{"formula": "Ti₅ZnAl₃", "sg": "P6₃/mcm", "xc": "r2SCAN", "Weiss constant θ [K]": 58}